Simulation summary

With r²SCAN, we obtain for PtAl4Si in P4/mmm an electrical resistivity at 300 K of 19.4 uOhm cm.
With r²SCAN, we obtain for Sr2ErReO6 in Fm-3m an interband ε2 at 3 eV of 0.01 and an interband ε2 at 5 eV of 4.9.